formula & symmetry & functional & remark & result \\
\hline
triclinic C$_{22}$H$_{22}$N$_6$O$_4$ & #2 & r²SCAN+rVV10 & - & energy above hull 195 meV/atom; cohesive energy 5.02 eV/atom; density 1.51 g/cm³ \\
orthorhombic CuLi$_2$NaS$_2$ & #72 & r²SCAN & - & energy above hull 44 meV/atom; cohesive energy 3.46 eV/atom; density 2.54 g/cm³ \\
tetragonal Ga$_9$Rb$_2$Fr & #119 & r²SCAN & - & energy above hull 6 meV/atom; density 5.56 g/cm³; formation energy with spin-orbit coupling -0.202 eV/atom \\
rhombohedral RhSmSr$_3$O$_6$ & #167 & r²SCAN & 4f levels left out & energy above hull 0.0 meV/atom; density 6.38 g/cm³ \\
PbCaNa2F8 & Pmmm, #47 & r²SCAN & - & energy above hull 47 meV/atom; cohesive energy 4.12 eV/atom; density 4.71 g/cm³; formation energy with spin-orbit coupling -2.922 eV/atom \\
Ba6TeSe3S2 & C2/m & r²SCAN+rVV10 & - & energy above hull 25 meV/atom; cohesive energy 4.85 eV/atom; density 4.80 g/cm³; formation energy with spin-orbit coupling -2.340 eV/atom \\
C16H14N2O2S & P-1 & r²SCAN+rVV10 & - & energy above hull 210 meV/atom; cohesive energy 5.09 eV/atom; density 1.47 g/cm³ \\
rhombohedral In$_2$MgCaCl$_6$ & #148 & r²SCAN+rVV10 & - & energy above hull 24 meV/atom; cohesive energy 3.61 eV/atom; density 3.18 g/cm³ \\